With hybrid DFT (HSE06), we obtain for Hf2ZrCoCu2Al3 (110) in Amm2 (7.5 Å thick) a work function of 3.89 eV. Calculations on Zr6RuTe2 (0001) in P-62m (Zr3Ru-terminated, with Zr3Te2 beneath) with DFT (r2SCAN) yield a work function of 3.56 eV. Calculations on Ba10Bi4O3 (103) in I4/mmm (Ba-terminated, with BaO beneath) with r2SCAN+rVV10 yield a work function of 2.14 eV. With r2SCAN+SOC, we obtain for a 2D sheet of Zr2SeTe3 in P-3m1 (1L nanosheet) a work function of 5.03 eV. Calculations on the (10-11) surface of ScTi2B6 in P6/mmm with DFT (r2SCAN) yield a work function of 3.69 eV.